GGA-PBEsol run on tetragonal NiMg2 [I4/mcm] finished: unit-cell volume (12 atoms) = 200.6 Å³
r²SCAN run on CeMn2Ge2N [P4/mmm] finished: unit-cell volume = 94.02 Å³, number of atoms in the cell = 6
GGA-PBEsol run on tetragonal CaSr3Br8 [I4/mmm] finished: unit-cell volume (24 atoms) = 758.9 Å³
PET-MAD-S 1.6 (machine-learned potential) run on In3GaSb2P2 [Cmm2] finished: unit-cell volume = 457.1 Å³, number of formula units Z = 2
r2SCAN+rVV10 run on cubic ZrRb2Br6 [Fm-3m] finished: unit-cell volume (36 atoms) = 1189 Å³
r²SCAN run on rhombohedral InScS2 [R-3m] finished: unit-cell volume (hexagonal axes, Z = 3) = 271.9 Å³, volume per atom = 22.66 Å³
r²SCAN run on ScZr3MoTc7 [Cm] finished: unit-cell volume = 410.6 Å³, number of atoms in the cell = 24, volume per atom = 17.11 Å³
GFN1-xTB (tight binding) run on Ge-II finished: unit-cell volume (4 atoms) = 76.85 Å³
SOGGA run on tetragonal Al4GaIr5 [P4/mmm] finished: unit-cell volume = 133.6 Å³, number of formula units Z = 1, volume per atom = 13.36 Å³
GGA-PBEsol run on cubic AgBC4N4 [P-43m] finished: unit-cell volume = 183.7 Å³, number of formula units Z = 1
rev-vdW-DF2 run on rhombohedral GaSCl [R3m] finished: unit-cell volume (hexagonal axes, Z = 3) = 210.6 Å³, volume per atom = 23.40 Å³
r2SCAN+U run on orthorhombic CuSmO3 [Pnma] finished: unit-cell volume = 237.4 Å³, number of formula units Z = 4
GFN1-xTB (tight binding) run on Si-II finished: unit-cell volume (4 atoms) = 67.26 Å³
GGA-PBEsol run on hexagonal SnPt3 [P63/mmc] finished: unit-cell volume (8 atoms) = 128.9 Å³
r2SCAN+U run on NiP2O6 [C2/c] finished: unit-cell volume (72 atoms) = 832.3 Å³, volume per atom = 11.56 Å³
DFT-LDA run on monoclinic Hg2Cd3S2Te3 [Cm] finished: unit-cell volume = 583.0 Å³, number of formula units Z = 2
r²SCAN run on trigonal IrKTe2 [P-3m1] finished: unit-cell volume = 113.0 Å³, number of formula units Z = 1, volume per atom = 28.25 Å³
r2SCAN+U+rVV10 run on Rb2CuVCl6 [P-3m1] finished: unit-cell volume (Z = 1) = 243.2 Å³
PBEsol+U run on rhombohedral NiCaCl6 [R-3] finished: unit-cell volume (hexagonal axes) = 514.6 Å³, number of atoms in the cell = 24, volume per atom = 21.44 Å³
r²SCAN run on tetragonal Ba2OTe [P4/nmm] finished: unit-cell volume = 258.8 Å³, number of atoms in the cell = 8
MACE-MPA-0 (machine-learned potential) run on monoclinic CoZr2Si2 [C2/m] finished: unit-cell volume = 318.8 Å³, number of atoms in the cell = 20, volume per atom = 15.94 Å³
r²SCAN run on tetragonal SnSiO4 [I-4] finished: unit-cell volume = 213.5 Å³, number of atoms in the cell = 12, volume per atom = 17.80 Å³
GGA-PBEsol run on hexagonal WP [P63mc] finished: unit-cell volume (4 atoms) = 63.28 Å³
DFT-LDA run on NaCu4P3 [R-3m] finished: unit-cell volume (hexagonal axes, Z = 3) = 363.9 Å³, volume per atom = 15.16 Å³
r²SCAN run on tetragonal MnAg2GeTe4 [I-4] finished: unit-cell volume = 501.4 Å³, number of atoms in the cell = 16
vdW-DF-cx run on Pt2Cu2AsPS4 [Cm] finished: unit-cell volume = 341.9 Å³, number of formula units Z = 2, volume per atom = 17.09 Å³
r2SCAN+rVV10 run on CuAlSeS [Cc] finished: unit-cell volume (Z = 4) = 314.7 Å³, volume per atom = 19.67 Å³
HSE run on tetragonal SnInCu2Pt2 [I4mm] finished: unit-cell volume (12 atoms) = 201.7 Å³, volume per atom = 16.81 Å³
MEAM (force field) run on trigonal Ni2Pd [P-3m1] finished: unit-cell volume (3 atoms) = 37.44 Å³
r²SCAN run on KNiCu5AlAs2 [R3m] finished: unit-cell volume (hexagonal axes) = 477.6 Å³, number of atoms in the cell = 30
OFR2 run on cubic Ni3SrO4 [Pm-3n] finished: unit-cell volume (Z = 2) = 167.8 Å³, volume per atom = 10.49 Å³
GGA-PBEsol run on monoclinic Fe13Si2 [C2/m] finished: unit-cell volume = 321.7 Å³, number of formula units Z = 2